compound, space group, method, remark, result
Zn2NCl, #156, PBE+rVV10L, -, conventional cell volume (Z = 1) 68.17 Å³
Ni3Au3Sn2, #38, MACE-MPA-0 (machine-learned potential), -, conventional cell volume 263.7 Å³; number of formula units Z 2
H4PF, #186, GGA-PBEsol, -, conventional cell volume (Z = 2) 265.4 Å³; volume per atom 22.12 Å³
TeSeO6, R-3, PET-OMAD-S+D3(BJ) (machine-learned potential), -, conventional cell volume (hexagonal axes) 254.5 Å³; number of formula units Z 3
Hg2Sn3F14, #87, r²SCAN, -, conventional cell volume (38 atoms) 667.7 Å³
YZrNb2Ge2, #99, optB86b-vdW, -, conventional cell volume (6 atoms) 117.6 Å³; volume per atom 19.60 Å³
NiMo2, I4/mmm, r²SCAN, -, conventional cell volume (Z = 2) 85.07 Å³
Tb4Co3Ga16, #123, GGA-PBE, -, conventional cell volume 406.2 Å³; number of atoms in the cell 23; volume per atom 17.66 Å³
Na3GeO3(NH2), #2, r²SCAN, -, conventional cell volume (Z = 2) 227.0 Å³
Sr3LaSi8, #155, SevenNet-0 (machine-learned potential), -, conventional cell volume (hexagonal axes) 836.7 Å³; number of formula units Z 3
Cd3HgTe4, P-43m, Stillinger-Weber (force field), -, conventional cell volume 271.3 Å³; number of atoms in the cell 8
CsRbCa2AsSb, P4mm, SevenNet-0+D3(BJ) (machine-learned potential), -, conventional cell volume (6 atoms) 227.5 Å³
Ti2MoNi, #123, EAM (force field), -, conventional cell volume (Z = 1) 62.00 Å³
Hf2ZrCuN, #123, GGA-PBEsol, -, conventional cell volume 81.78 Å³; number of atoms in the cell 5
CO2, #180, r²SCAN, -, conventional cell volume (9 atoms) 72.67 Å³
PbHfO3, #99, LDA, -, conventional cell volume (Z = 1) 68.65 Å³
Pd2Bi, #189, r²SCAN, -, conventional cell volume 169.1 Å³; number of formula units Z 3
TaAlCu4, F-43m, GGA-PBEsol, -, conventional cell volume 310.7 Å³; number of formula units Z 4
PtCo3Ni, #160, HSE, doubtful: the cell isn't fully relaxed, "conventional cell volume (hexagonal axes, Z = 3) 192.9 Å³"
LaAcO2, #166, r²SCAN, -, conventional cell volume (hexagonal axes) 219.1 Å³; number of formula units Z 3; volume per atom 18.26 Å³
Zn4SeTe3, Pmm2, r²SCAN+D4, -, conventional cell volume 213.6 Å³; number of atoms in the cell 8
Rb2HOBr, P21/m, optPBE-vdW, -, conventional cell volume 268.5 Å³; number of atoms in the cell 10
LiGaAs4, #14, r²SCAN+rVV10, -, conventional cell volume (Z = 4) 576.0 Å³
GeSc2Te4, I-4m2, MACE-MPA-0 (machine-learned potential), -, conventional cell volume (Z = 2) 414.7 Å³